Compound	Space group	Functional	Remark	Formation energy referenced to the C2/m phases of Ga₄GeO₈ and Al₄GeO₈ [meV atom⁻¹]
Al2Ga2GeO8	C2/m	HSE06 hybrid DFT	doubtful: it includes the strain energy of another functional's geometry	12.55